DFT results

| compound | space group | system | functional | result | expt. |
|---|---|---|---|---|---|
| hexagonal Al1 Mg1 Sc1 | P-62m, No. 189 | - | PBE | density ρ 2.51 g/cc; decomposition energy ΔE_d (compound minus competing phases) 75 meV atom⁻¹; cohesive energy E_c 3.24 eV per atom; total DOS at the Fermi energy 0.25 per eV per atom | - |
| trigonal Ca1 Li4 Sn4 Te7 | P-3m1, No. 164 | - | HSE06 | calculated minimum vertical gap between the valence and conduction bands 1.03 eV | - |
| hexagonal Br1 Li1 Ne1 | P63mc, No. 186 | - | HSE06 | calculated minimum vertical gap between the valence and conduction bands 6.01 eV | - |
| orthorhombic La1 Lu1 Se3 | Cmcm, No. 63 | - | DD-r2SCANH with spin-orbit coupling | E_g^dir − E_g (DD-r2SCANH) 0.56 eV | - |
| rhombohedral Ac1 Bi1 O6 Ra2 | R3, No. 146 | - | r2SCANh | calculated minimum vertical gap between the valence and conduction bands 3.58 eV; density ρ 8.66 g/cc; decomposition energy ΔE_d (compound minus competing phases) 110 meV atom⁻¹ | - |
| orthorhombic Cl2 Nb1 O1 | Pmn21, No. 31 | - | HSE06 | calculated E_gap 1.85 eV | - |
| hexagonal Ge1 Mg2 Ru1 | P63/mmc, No. 194 | - | r2SCAN | magnetization M 0.00 μB/atom | - |
| rhombohedral Ba2 O9 Si2 Zn3 | R3, No. 146 | - | r2SCAN | formation energy per atom -2.56 eV per atom | - |
| zavaritskite (BiOF) | P4/nmm | - | r2SCAN | density ρ 9.31 g/cc; decomposition energy ΔE_d (compound minus competing phases) -23 meV atom⁻¹; cohesive energy E_c 3.94 eV per atom | density 9.21 g/cm³ (zavaritskite, from X-ray cell) |
| tI32-BaGe3 | - | - | r2SCAN, from the optical spectrum | ħω_p (Drude) 4.48 eV | - |
| tetragonal Al1 Re2 Si2 | I4/mmm, No. 139 | - | r2SCAN | calculated E_gap 0.00 eV | - |
| TaTc2Al | Fm-3m | - | r2SCAN | density ρ 11.18 g/cc; decomposition energy ΔE_d (compound minus competing phases) 64 meV atom⁻¹; cohesive energy E_c 6.48 eV per atom; total DOS at the Fermi energy 0.92 per eV per atom | - |
| beta-brass (CuZn) | - | - | PBEsol | density ρ 8.690 g/cc; mean nearest-neighbour distance 2.520 Å; unit-cell parameter a 2.910 Å; average of the 8 shortest interatomic distances from the Cu site 2.520 Å | density 8.32 g/cm³ (zhanghengite, calculated from X-ray cell), a = 2.946 Å (CsCl type) |
| orthorhombic Ba1 Cu2 O3 | Cmmm, No. 65 | - | the learned potential PET-MAD, at its own relaxed structure and not DFT's | V_0 (MLIP-relaxed structure) 14.89 Å³ per atom; MLIP formation energy (MLIP-relaxed structures) -1.474 eV per atom; MLIP energy above competing phases (MLIP-relaxed structures) 20 meV atom⁻¹ | - |
| cubic I3 Na1 Pb1 | Pm-3m, No. 221 | - | WC | orientationally averaged effective hole mass (harmonic average) 0.128 mₑ | - |
| orthorhombic Ir2 V1 | Immm, No. 71 | - | PBE | magnetization M 0.00 μB/atom | - |
| monoclinic Cl5 Rb1 Tc1 | C2/c, No. 15 | - | r2SCAN+rVV10 | density ρ 3.08 g/cc; cohesive energy E_c 3.44 eV per atom | - |
| orthorhombic Hf4 Ni5 Tm1 | Amm2, No. 38 | species: O2 | r2SCAN | exothermicity of the O2 uptake reaction 12.77 eV per molecule; first-step O2 uptake by mass 2.0 % | - |
| trigonal Bi4 Sn1 Te4 | P-3m1, No. 164 | - | HSE06 | magnetization M 0.00 μB/atom | - |
| monoclinic F3 Ni1 O1 Tl1 | P21, No. 4 | - | r2SCAN | magnetization M 0.00 μB/atom | - |
| Cs2TlPI6 | Fm-3m | - | HSE06 | calculated E_gap 0.97 eV | - |
| cubic Al3 Rh1 | Pm-3m, No. 221 | - | LDA | lowest optical phonon frequency at Γ (imaginary shown as negative) 137.7 cm-1 | - |
| cubic Ca1 O1 | F-43m, No. 216 | - | r2SCAN+rVV10 | magnetization M 0.00 μB/atom | - |
| rhombohedral Ag2 Br6 Ti1 | R-3, No. 148 | - | HSE06 | calculated minimum vertical gap between the valence and conduction bands 2.07 eV | - |
| orthorhombic Eu1 Lu2 Pt2 | Cmmm, No. 65 | - | r2SCAN | formation energy per atom -1.03 eV per atom | - |
| cubic F2 Pb1 | Fm-3m, No. 225 | at a pressure of 10 GPa | PBEsol | shear modulus (VRH average) 22.49 GPa; Hill-averaged Young's modulus 63.55 GPa; C11 153.3 GPa; C12 106.1 GPa; C44 21.76 GPa | F2 Pb1 (cubic, Fm-3m) at ambient pressure: C44 24.52 GPa (single crystal); F2 Pb1 (fluorite, Fm-3m) at ambient pressure: shear modulus 22.97 GPa (single crystal, 300 K, Hill average of single-crystal constants, ultrasonic pulse), C11 88.8 GPa (single crystal), C12 47.2 GPa (single crystal); F2 Pb1 (β, Fm-3m) at ambient pressure: Young's modulus 60.6 GPa |
| trigonal H3 Li2 Na1 | P-3m1, No. 164 | - | r2SCAN | magnetization M 0.00 μB/atom | - |
| YAg | R-3m | - | PET-OMAD-S (machine-learned potential) | ν_H 0.320; longitudinal sound velocity v_l (polycrystalline) 3.834 km s⁻¹; shear sound speed (polycrystalline) 1.971 km s⁻¹; elastic Debye temperature θ_D 231.2 K | - |
| monoclinic Mn1 O3 Rb2 | C2/c, No. 15 | double counting: following, kelvin: 600 | PBEsol+DMFT at 600 K, paramagnetic | DMFT gap in the paramagnetic phase 2.1 eV; largest dynamically screened local magnetic moment along a single axis in the paramagnetic phase (DMFT) 3.0 μ_B; maximum instantaneous local moment along a single axis (DMFT) 3.17 μ_B | - |
| hexagonal Ge1 Pt1 Zr1 | P-62m, No. 189 | - | r2SCAN | magnetization M 0.00 μB/atom | - |
| MgTiRh2 | Fm-3m | - | r2SCAN with the coupling to phonons | γ (r2SCAN) 1.33 mJ/(mol K²) | - |
| tetragonal Fe2 La1 Si2 | I4/mmm, No. 139 | double counting: fixed, kelvin: 600 | PBEsol+DMFT at 600 K with a fixed double counting | magnetic-ion character at the poorer band edge in DMFT, set to 0 if gapless or if a wide band determines the gap 0.0 % | - |